Computed values

formula  symmetry  system  method  result  experimental value
NiRaSi  Cmce  -  r²SCAN  ρ_calc 6.75 g/cc; energy relative to the most stable decomposition products 25 meV per atom; E_coh 4.01 eV atom⁻¹; total density of states (TDOS) at EF 0.72 per eV per atom  -
FeMnW4B4  P4/mbm  -  r²SCAN  ρ_calc 13.97 g/cc; E_coh 6.86 eV atom⁻¹; total density of states (TDOS) at EF 0.254 per eV per atom  -
PbPd3CaS2  R-3m  -  r²SCAN  ρ_calc 7.20 g/cc; energy relative to the most stable decomposition products 181 meV per atom; E_coh 4.11 eV atom⁻¹; total density of states (TDOS) at EF 0.11 per eV per atom  -
Bi2CoMnO6  C2/c  -  r²SCAN  ρ_calc 8.84 g/cc; E_coh 4.44 eV atom⁻¹  -
cubic Mn7CaO12  -  -  r²SCAN  ρ_calc 5.14 g/cc; energy relative to the most stable decomposition products -9 meV per atom; E_coh 5.17 eV atom⁻¹; total density of states (TDOS) at EF 0.13 per eV per atom  -
Al2VO8P  P3_221  -  r²SCAN+U  ρ_calc 2.61 g/cc; energy relative to the most stable decomposition products 21 meV per atom  -
Ga2BaH2  P-3m1  -  r²SCAN  ρ_calc 5.29 g/cc; E_coh 3.03 eV atom⁻¹; total density of states (TDOS) at EF 0.038 per eV per atom  -
Co15La2Br2  P-3  -  r²SCAN  ρ_calc 6.91 g/cc; energy relative to the most stable decomposition products 62 meV per atom; E_coh 4.58 eV atom⁻¹; total density of states (TDOS) at EF 0.62 per eV per atom  -
AuInP2S6  P-31c  -  r²SCAN+rVV10  ρ_calc 4.40 g/cc; energy relative to the most stable decomposition products 62 meV per atom; E_coh 3.53 eV atom⁻¹  -
Zn2Pt3Sr  P6/mmm  -  r²SCAN  ρ_calc 12.28 g/cc; E_coh 4.46 eV atom⁻¹; total density of states (TDOS) at EF 0.334 per eV per atom  -
CrCaSe4  I4_1/amd  -  PBEsol  ρ_calc 4.173 g/cc; average nearest-neighbor distance ⟨dNN⟩ 2.319 angstrom; a 9.405 angstrom; c lattice constant 7.340 angstrom; mean radius of the first coordination shell around the selenium site 2.189 angstrom  -
cubic SrF2  -  (001) biaxial strain, ε = -2.4%  PBEsol  ρ_calc 4.480 g/cc; average nearest-neighbor distance ⟨dNN⟩ 2.474 angstrom; min. Sr–1NN distance 2.474 angstrom; distance from strontium to the furthest atom in its first coordination sphere 2.474 angstrom; out-of-plane strain normal to (001) 1.906 %  unstrained SrF2 (Fm-3m): density 4.2 g/cm³
Ni4MgLi3O8  C2/m  -  r²SCAN  ρ_calc 4.94 g/cc; energy relative to the most stable decomposition products 19 meV per atom; E_coh 4.66 eV atom⁻¹; total density of states (TDOS) at EF 0.06 per eV per atom  -
Li2CoCl4  Cmmm  -  r²SCAN+U+rVV10  ρ_calc 2.74 g/cc; energy relative to the most stable decomposition products 1 meV per atom  -
SrMnIrO6  P-31c  -  r²SCAN  ρ_calc 5.99 g/cc; energy relative to the most stable decomposition products -20 meV per atom; E_coh 5.04 eV atom⁻¹  -
GaNiMg2  Fm-3m  -  r²SCAN  ρ_calc 4.69 g/cc; E_coh 2.82 eV atom⁻¹; total density of states (TDOS) at EF 0.39 per eV per atom  -
LaHg2  P6/mmm  -  r²SCAN  ρ_calc 11.26 g/cc; E_coh 2.20 eV atom⁻¹; total density of states (TDOS) at EF 0.73 per eV per atom  -
A15 PtTi3  -  -  PBE  ρ_calc 8.76 g/cc; E_coh 6.00 eV atom⁻¹; total density of states (TDOS) at EF 1.30 per eV per atom  -
GaCoRb2S4  C2  -  r²SCAN  ρ_calc 3.17 g/cc; energy relative to the most stable decomposition products 75 meV per atom; E_coh 3.59 eV atom⁻¹  -
HCl  P6_3/m  -  r²SCAN+rVV10  ρ_calc 1.61 g/cc; energy relative to the most stable decomposition products 20 meV per atom; E_coh 2.44 eV atom⁻¹  HCl (cubic, Fm-3m): density 1.48 g/cm³ (98.36 K)
BeMg2N2  P2_1/c  -  r²SCAN  ρ_calc 3.08 g/cc; energy relative to the most stable decomposition products 137 meV per atom; E_coh 4.29 eV atom⁻¹  -
BaCoO2  C2/c  -  r²SCAN  ρ_calc 5.77 g/cc; energy relative to the most stable decomposition products 82 meV per atom; E_coh 5.05 eV atom⁻¹  -
AlFeLiF6  C2  -  r²SCAN+U  ρ_calc 3.65 g/cc; energy relative to the most stable decomposition products 2 meV per atom  -
PtRb2F6  P-3m1  -  r²SCAN  ρ_calc 5.45 g/cc; energy relative to the most stable decomposition products -73 meV per atom; E_coh 3.77 eV atom⁻¹  -